{"compound": "monoclinic Ba2Ag2S2Se", "space_group": "C2/m", "method": "GGA-PBEsol", "unit cell volume (Z = 2) [Å³]": 381.3, "volume per atom [Å³]": 27.23}
{"compound": "Y3Hg2Al7", "space_group": "R-3m", "method": "vdW-DF2", "unit cell volume (hexagonal axes) [Å³]": 778.1, "number of formula units Z": 3}
{"compound": "monoclinic In3Se4", "space_group": "C2/m", "method": "r2SCAN+rVV10", "volume of the conventional unit cell [Å³]": 751.0, "number of formula units Z": 4}
{"compound": "K2Ti4O9", "space_group": "P-3c1", "method": "r2SCAN+rVV10", "unit cell volume (30 atoms) [Å³]": 383.1}
{"compound": "orthorhombic potassium metatantalate", "space_group": "Pnma", "method": "MACE-MPA-0 (machine-learned potential)", "remark": "doubtful", "unit cell volume (Z = 4) [Å³]": 314.1}
{"compound": "Sn2GeS3", "space_group": "P-3m1", "method": "GGA-PBEsol", "cell volume [Å³]": 132.5, "number of formula units Z": 1, "volume per atom [Å³]": 22.08}
{"compound": "ScCuHf2N4", "space_group": "Cmcm", "method": "PET-OMat-S (machine-learned potential)", "unit cell volume [Å³]": 372.3, "number of formula units Z": 4, "volume per atom [Å³]": 11.64}
{"compound": "tetragonal LaPdGa2Al4", "space_group": "P4/mmm", "method": "rMS-RPBEl", "unit cell volume [Å³]": 152.8, "number of formula units Z": 1}
{"compound": "Pb2ZrRuO6", "space_group": "P4/mmm", "method": "SevenNet-0 (machine-learned potential)", "cell volume V [Å³]": 139.2, "number of formula units Z": 1}
{"compound": "trigonal B2NSb", "space_group": "P-3m1", "method": "rev-vdW-DF2", "unit cell volume [Å³]": 102.6, "number of atoms in the cell": 8}
{"compound": "monoclinic K7Al2Sb5", "space_group": "P21/m", "method": "r2SCAN+rVV10", "volume of the unit cell [Å³]": 934.6, "number of atoms in the cell": 28}
{"compound": "trigonal TiHfV2N4", "space_group": "P3m1", "method": "PET-OMat-S (machine-learned potential)", "cell volume V [Å³]": 92.26, "number of atoms in the cell": 8, "volume per atom [Å³]": 11.53}
{"compound": "SrHg3Ge", "space_group": "I4mm", "method": "r²SCAN", "unit cell volume [Å³]": 255.6, "number of atoms in the cell": 10}
{"compound": "tetragonal La3Mg4Y", "space_group": "P4/mmm", "method": "SevenNet-l3i5 (machine-learned potential)", "volume of the conventional unit cell (Z = 1) [Å³]": 242.0}
{"compound": "tetragonal MnIr4CuGa2", "space_group": "P4/mmm", "method": "LDA", "remark": "not the ground state", "unit cell volume [Å³]": 104.4, "number of formula units Z": 1}
{"compound": "rhombohedral HfVN2", "space_group": "R-3m", "method": "GGA-PBEsol", "volume of the unit cell (hexagonal axes) [Å³]": 119.3, "number of formula units Z": 3}
{"compound": "orthorhombic InGaPSb", "space_group": "P2221", "method": "revPBE0", "volume of the unit cell [Å³]": 220.1, "number of formula units Z": 2, "volume per atom [Å³]": 27.51}
{"compound": "almandine (Fe3Al2Si3O12)", "method": "B3LYP", "cell volume [Å³]": 1570, "number of formula units Z": 8}
{"compound": "Na4Ti5O12", "space_group": "P-3", "method": "r²SCAN", "unit-cell volume (Z = 1) [Å³]": 232.7, "volume per atom [Å³]": 11.08}
{"compound": "B1 rubidium bromide", "method": "PBE+D3(BJ)", "unit cell volume (Z = 4) [Å³]": 328.3, "volume per atom [Å³]": 41.04}
{"compound": "Fe5B2", "space_group": "C2/c", "method": "r²SCAN", "unit cell volume (28 atoms) [Å³]": 273.6, "volume per atom [Å³]": 9.770}
{"compound": "monoclinic C10H14O4Pd", "space_group": "P21/c", "method": "r2SCAN+rVV10", "unit cell volume [Å³]": 507.5, "number of formula units Z": 2}
{"compound": "alpha-cristobalite silicon(IV) oxide", "method": "MACE-MPA-0 (machine-learned potential)", "cell volume [Å³]": 186.1, "number of formula units Z": 4, "volume per atom [Å³]": 15.51}
{"compound": "rock-salt strontium monoxide", "space_group": "Fm-3m", "method": "PBE+D3(BJ)", "volume of the unit cell (8 atoms) [Å³]": 137.7}